Formula; Space group; Case; measured; Functional; Remark; Result
Cu3POSe3; Cm; holes; -; r²SCAN + spin-orbit coupling; The undoped crystal's own electrons and holes change the coefficient by 10 μV/K or more up to 10¹⁸ per cm³ at 600 K and up to 10¹⁹ at 900 K, and the second set's often at heavier doping and lower temperature too. Those values, of which some even have their sign reversed, hang on the gap, and on giving electrons and holes the same relaxation time. r2SCAN usually makes a gap too narrow. HSE06 gives these bands a gap of 1.28 eV; "Seebeck coefficient at 900 K (doping 1e+18 per cm³) -80 μV/K; Seebeck coefficient at 900 K (doping 1e+19 per cm³) 310 μV/K; Seebeck coefficient at 900 K (doping 1e+20 per cm³) 235 μV/K; Seebeck coefficient at 900 K (doping 1e+21 per cm³) 97 μV/K"
Sr2SnO4; Cmce; La(Sr) defect, in the growth that favours it most; -; r²SCAN with HSE06 band edges; -; formation energy with Fermi level in mid gap -0.69 eV
Ba3Zn4Ga2; C2/m; -; -; r2SCAN meta-GGA; -; "elastic constant (C44) 11.7 GPa; elastic constant (C55) 10.2 GPa; elastic constant (C66) 9.2 GPa; elastic constant (C15) -3.6 GPa; elastic constant (C25) 1.8 GPa; elastic constant (C35) -0.1 GPa"
Ni3S; C2/m; -; -; r2SCAN meta-GGA; -; elastic constant (C46) 21.0 GPa
C14H16N2O5S; P-1; -; -; r²SCAN+rVV10; -; "electron density of states mass 9.2 m_e; effective density of conduction states at 300 K 7e+20 per cm³; distance to the next conduction band 0.07 eV; hole mass 2.0 m_e; hole density of states mass 4.9 m_e; effective density of valence states at 300 K 2.7e+20 per cm³"
Ca2Ni3Ga2; C2/m; -; -; r2SCAN meta-GGA; -; "nearest neighbours (Ni–Ga) 2.36 Å; nearest neighbours (Ca–Ni) 2.87 Å"
Pb2CdSnTe4; R3m; -1.5% uniaxial strain along [0001]; -; HSE06 hybrid DFT; -; uniaxial stress, positive in tension -0.617 GPa
Ba2RhAuGe; P4/nmm; -; -; r2SCAN meta-GGA; -; formation energy -0.71 eV/atom
C12H12Cl4Cu2N6 (001); C2/c; H-terminated, with CH, H (out of CuH), C (out of C2H), C, Cl, N, C, CH (out of C2H), Cu (out of CuH), C and NH2Cl beneath; -; r²SCAN+rVV10; -; moment within spheres of topmost atoms (Cu) 0.57 μB
FeVO4; Imma; -; FeVO4 (phase I, P-1): band gap 2.1 eV; r²SCAN+U; -; computed least direct gap 2.10 eV
NbTe3; Cmcm; -; -; r2SCAN meta-GGA; -; "superconducting gap 0.12 meV; London penetration depth 79 nm; coherence length 580 nm; Sommerfeld coefficient with phonon enhancement 6.0 mJ/(K² mol of formula units); states of both spins at Fermi level 0.43 per eV per atom; plasma energy 3.1 eV"
cubic Rb2S(111) on top of hexagonal MoTe2(0001), lattice match 2; -; -; -; r²SCAN+rVV10 with HSE06 band edges; -; "valence offset (film less substrate) 0.517 eV; conduction offset (film less substrate) 2.27 eV"